Calculated properties

[DFT-r2SCAN] Li2Rh3B2 (Pbam) (remark: metallic, and in good metals electrons carry most of the heat): B/G = 1.98, longitudinal sound velocity = 6.23 km/s, transverse sound velocity = 3.42 km/s, Debye velocity = 3.81 km/s, Debye characteristic temperature = 511 K, theoretical minimum κL = 1.5 W/m·K